Computed values

Compound  Symmetry  System  Theory  Remark  Result
CeAsSb  P4/nmm, #129  -  DFT-HSE06  doubtful  DOS within ~0.2 eV of EF 0.270 states/eV per atom
intermetallic Ta2Pb  I4/mmm, #139  under biaxial strain of -1.2% in the (110) plane  M06-SX  -  DOS within ~0.2 eV of EF 0.248 states/eV per atom; average electron speed at the Fermi level 7.814 10⁵ m/s
intermetallic CoNiCu  P3m1, #156  -  DFT-PBEsol  -  DOS within ~0.2 eV of EF 1.059 states/eV per atom; average electron speed at the Fermi level 3.004 10⁵ m/s; spin polarisation of the electronic states near the Fermi level -67.24 %; maximum local spin moment 1.570 μ_B; magnetocrystalline anisotropy per atom (positive favours an easy axis over an easy plane) 0.032 meV atom⁻¹; magnetocrystalline anisotropy energy density (positive for an easy axis) 0.476 MJ/m³
intermetallic Sc2Ru3Al  Cmmm, #65  (010) slab, 19.7 Å slab  optB88-vdW  -  DOS within ~0.2 eV of EF 0.914 states/eV per atom
ScAlNAs  R3m, #160  using the GaAlNAs cell parameters  DFT-HSE06  -  DOS within ~0.2 eV of EF 0.024 states/eV per atom
strontium zinc gallium silicide (Sr3ZnGa3Si2)  P-62m, #189  -  PBEsol+D3(BJ)  -  DOS within ~0.2 eV of EF 0.375 states/eV per atom
intermetallic Pd2CuAl  P4/mmm, #123  -  DFT-PBEsol  -  DOS within ~0.2 eV of EF 0.181 states/eV per atom; average electron speed at the Fermi level 6.879 10⁵ m/s
intermetallic AgIr2CuAl4  P4mm, #99  -  HISS  -  DOS within ~0.2 eV of EF 0.205 states/eV per atom
tantalum gold mercury carbide (Ta4AuHgC2)  P-6m2, #187  -  DFT-PBEsol  -  DOS within ~0.2 eV of EF 0.386 states/eV per atom
intermetallic PtNiCuAl3  P3m1, #156  +2.4% strain applied along the [1-100] axis  WC  -  DOS within ~0.2 eV of EF 0.255 states/eV per atom
Sr2PtPd3  R-3m  -  DFT-PBEsol  -  DOS within ~0.2 eV of EF 0.557 states/eV per atom
AgCu2AsTe4  I-42m, #121  -  MS-B86bl  -  DOS within ~0.2 eV of EF 0.240 states/eV per atom
intermetallic LaPd2Al  R-3m, #166  -  rSCAN  -  DOS within ~0.2 eV of EF 0.521 states/eV per atom; average electron speed at the Fermi level 5.497 10⁵ m/s
AgSn  Pm-3m  -  DFT (LDA)  -  DOS within ~0.2 eV of EF 0.350 states/eV per atom; average electron speed at the Fermi level 12.47 10⁵ m/s
intermetallic U2CoPtPb  Pmc21, #26  -  DFT (LDA)  -  DOS within ~0.2 eV of EF 2.307 states/eV per atom; spin polarisation of the electronic states near the Fermi level 68.01 %; maximum local spin moment 1.368 μ_B
intermetallic Ti2Ag  I4/mmm, #139  -0.75% strain applied along the [100] axis  MN12-L  -  DOS within ~0.2 eV of EF 0.631 states/eV per atom; average electron speed at the Fermi level 3.553 10⁵ m/s
intermetallic SrLa  P-6m2, #187  -  DFT-PBEsol  -  DOS within ~0.2 eV of EF 1.713 states/eV per atom; average electron speed at the Fermi level 2.282 10⁵ m/s; GH 10.20 GPa; VRH-averaged elastic modulus E 26.30 GPa; elastic stiffness c11 34.96 GPa; elastic stiffness c12 20.49 GPa
W2B  I4/mcm  -1.5% uniaxial strain along [001]  DFT (LDA)  -  DOS within ~0.2 eV of EF 0.601 states/eV per atom
intermetallic Mg2Y2LuIn  P-3m1, #164  under biaxial strain of -0.75% in the (0001) plane  DFT-r2SCAN  -  DOS within ~0.2 eV of EF 0.713 states/eV per atom; strain energy per atom 1.289 meV atom⁻¹; mean in-plane stress (negative in compression) -1.084 GPa
intermetallic Fe2CoNi  R3m, #160  -  r2SCAN+rVV10  -  DOS within ~0.2 eV of EF 0.828 states/eV per atom; average electron speed at the Fermi level 3.137 10⁵ m/s; spin polarisation of the electronic states near the Fermi level -68.06 %; maximum local spin moment 2.869 μ_B
hexagonal Co3N  -  -  DFT-r2SCAN  -  DOS within ~0.2 eV of EF 0.934 states/eV per atom; spin polarisation of the electronic states near the Fermi level -68.93 %; maximum local spin moment 1.313 μ_B
lanthanum ruthenium selenide (La2RuSe)  R-3m, #166  -  DFT-HSE06  -  DOS within ~0.2 eV of EF 0.283 states/eV per atom
yttrium nickel arsenide (YNiAs)  P63mc, #186  using the YPdAs cell parameters  DFT-PBEsol  -  DOS within ~0.2 eV of EF 0.429 states/eV per atom
intermetallic W2Cr  -  (101) surface slab, ~12 Å thick ({310} of the parent cubic lattice), outermost W replaced by Mo  DFT-HSE06  -  DOS within ~0.2 eV of EF 0.463 states/eV per atom
intermetallic Mg3Pd2Zn  Cmmm, #65  using the Mg3Au2Zn cell parameters  TM  -  DOS within ~0.2 eV of EF 0.331 states/eV per atom
intermetallic RbSrMg4  F-43m, #216  using the BaSrMg4 cell parameters  DFT (LDA)  doubtful  DOS within ~0.2 eV of EF 0.799 states/eV per atom
intermetallic TaCo4Al3  I4/mmm, #139  (100) slab, 4.1 Å slab  DFT-PBEsol  -  DOS within ~0.2 eV of EF 0.954 states/eV per atom; maximum local spin moment 0.000 μ_B
calcium tin arsenide (Ca4SnAs)  P4/mmm, #123  -  BEEF-vdW  -  DOS within ~0.2 eV of EF 0.471 states/eV per atom
intermetallic La4Pd3Li  Pmm2, #25  -  DFT-PBEsol  -  DOS within ~0.2 eV of EF 0.948 states/eV per atom
intermetallic La2Ru3CoPb4  P-4m2, #115  -  HSE12s  -  DOS within ~0.2 eV of EF 0.414 states/eV per atom
NbCoNiCu  Pmmm  -  DFT-HSE06  -  DOS within ~0.2 eV of EF 0.859 states/eV per atom; average electron speed at the Fermi level 2.921 10⁵ m/s; GH 41.97 GPa; VRH-averaged elastic modulus E 118.1 GPa; VRH Poisson's ratio 0.407; vL (polycrystal) 5.364 km/s
Z phase (NbCrN)  -  +2% axial strain along [001] at fixed cross-section  DFT-r2SCAN  -  DOS within ~0.2 eV of EF 0.361 states/eV per atom; strain energy per atom 6.516 meV atom⁻¹; uniaxial stress (tension positive) 8.949 GPa